First-principles data

r²SCAN run on Cu3Au-type Ni3Pt finished: magnetic moment per formula unit = 2.85 μB
GGA-PBE run on Ta3CAs (space group Cmcm) finished: magnetic moment = 0.00 μB/formula unit
r²SCAN run on Ba2YCu2CoO7 (space group Pmmm) finished: net magnetic moment = 0.00 μB per formula unit
r²SCAN run on Mg2Ge2Sb3P (space group C2) finished: magnetic moment = 0.00 μB per formula unit
r2SCAN+rVV10 run on MnN2F2 (space group C2/m) finished: net moment = 5.0 μB/formula unit
r²SCAN run on Ag3PSe4 (space group Pmn2_1) finished: magnetic moment = 0.00 μB per formula unit
r²SCAN run on Rb3AuO (space group P63/mmc) finished: magnetic moment = 0.00 μB per formula unit
r²SCAN run on ThMn2Ge2 (space group I4/mmm) finished: total magnetic moment = 0.00 μB/formula unit